Computed values

| compound | space group | case | theory | result |
|---|---|---|---|---|
| Na4Ca4Mn8Sn3Sb5 | P4mm | - | r2SCAN+DMFT at 600 K with a fixed double counting, paramagnetic, with an assumed rate for phonons | DMFT resistivity at 600 K 1397 micro-ohm cm; Seebeck coefficient S of the paramagnetic phase at T = 600 K from DMFT -30 μV K⁻¹ |
| bcc Co | - | double counting: fixed, bands: r2scan, kelvin: 600 | r2SCAN+DMFT at 600 K with a fixed double counting, paramagnetic, with an assumed rate for phonons | DMFT resistivity at 600 K 38 micro-ohm cm |
| Fe$_3$Co | P4/mmm | - | r2SCAN+DMFT at 600 K with a fixed double counting, paramagnetic, with an assumed rate for phonons | DMFT resistivity at 600 K 69 micro-ohm cm; Seebeck coefficient S of the paramagnetic phase at T = 600 K from DMFT -1 μV K⁻¹ |
| Fe$_3$Co$_4$Ge$_2$ | P$\bar{3}$m1 | - | r2SCAN+DMFT at 600 K with a fixed double counting, paramagnetic, with an assumed rate for phonons | DMFT resistivity at 600 K 148 micro-ohm cm; Seebeck coefficient S of the paramagnetic phase at T = 600 K from DMFT -11 μV K⁻¹ |